{"compound": "Ti7Ga intermetallic", "space_group": "Fm-3m, No. 225", "method": "r2SCAN", "unit-cell volume (Z = 4) [Å³]": 540.8, "volume per atom [Å³]": 16.90}
{"compound": "calcium zirconium sulfide (CaZrS2)", "space_group": "R-3m, No. 166", "method": "r2SCAN", "unit-cell volume (hexagonal axes, Z = 3) [Å³]": 237.5}
{"compound": "LiBaMg2MnO4(PO4)2", "space_group": "P-3, No. 147", "method": "r2SCAN+rVV10", "unit-cell volume [Å³]": 457.5, "number of atoms in the cell": 38}
{"compound": "Cd8S3SeTe4", "space_group": "P3m1, No. 156", "method": "PET-OMat-S (machine-learned potential)", "unit-cell volume [Å³]": 504.8, "number of formula units Z": 1, "volume per atom [Å³]": 31.55}
{"compound": "silver thioarsenate (Ag3AsS4)", "space_group": "I-42m, No. 121", "method": "PBEsol", "unit-cell volume [Å³]": 350.8, "number of atoms in the cell": 16}
{"compound": "V2CrRh5 intermetallic", "space_group": "Cm, No. 8", "method": "PET-OMat-S (machine-learned potential)", "unit-cell volume (32 atoms) [Å³]": 434.4, "volume per atom [Å³]": 13.58}
{"compound": "magnesium antimonide (Mg3Sb2)", "space_group": "Pn-3m, No. 224", "method": "PBEsol", "unit-cell volume [Å³]": 286.4, "number of formula units Z": 2}
{"compound": "HfVO4", "space_group": "R-3m", "method": "r2SCAN", "unit-cell volume (hexagonal axes) [Å³]": 174.9, "number of formula units Z": 3}